Simulation summary

Cu₂LuO₄ in I4₁/a, No. 88 by DFT-r2SCAN → elastic tensor component C16 27.7 GPa
AsCsMgO₄ in R3̄, No. 148 by DFT-r2SCAN → enthalpy of formation -2.14 eV atom⁻¹